Computed values

Fe<sub>6</sub>Ge<sub>5</sub> (C2/m, monoclinic) was studied in Meep, on r2SCAN, where its wire-grid extinction ratio at 193 nm equals 22.6 dB and its wire-grid transmittance at 193 nm equals 35 %.

Within Meep, on r2SCAN with the gap of HSE06, Ba<sub>6</sub>Ga<sub>2</sub>N<sub>6</sub>HI (Pm, monoclinic) is found to have a wire-grid extinction ratio at 193 nm of 24.5 dB and a wire-grid transmittance at 193 nm of 32 %.

Ba<sub>2</sub>ReH<sub>7</sub> (Fmm2, orthorhombic) was studied in Meep, on r2SCAN with the gap of HSE06, where its wire-grid extinction ratio at 193 nm equals 23.8 dB and its wire-grid transmittance at 193 nm equals 26 %.

Zr<sub>2</sub>Co<sub>6</sub>C (Fm-3m, cubic) was studied in Meep, on r2SCAN, where its wire-grid extinction ratio at 193 nm equals 17.2 dB and its wire-grid transmittance at 193 nm equals 32 %.

Within Meep, on r2SCAN, Pb<sub>5</sub>V<sub>3</sub>O<sub>12</sub> (P6<sub>3</sub>/m, hexagonal) (gap: own, wavelength: 193, period: 100, width: 30, height: 150) is found to have a wire-grid extinction ratio at 193 nm of 34.3 dB and a wire-grid transmittance at 193 nm of 23 %.

Within Meep, on r2SCAN+U with the gap of HSE06, NbVO<sub>3</sub>F (Cc, monoclinic) is found to have a wire-grid extinction ratio at 193 nm of 33.2 dB and a wire-grid transmittance at 193 nm of 29 %.

Sr2MgMoO6 (I4/m) was studied in Meep, on r2SCAN+U with the gap of HSE06, where its wire-grid extinction ratio at 193 nm equals 8.5 dB and its wire-grid transmittance at 193 nm equals 28 %.

Pb<sub>7</sub>Bi<sub>4</sub>Se<sub>13</sub> (C2/m, monoclinic) was studied in Meep, on r2SCAN+rVV10 with the gap of HSE06, where its wire-grid extinction ratio at 193 nm equals 8.0 dB and its wire-grid transmittance at 193 nm equals 23 %.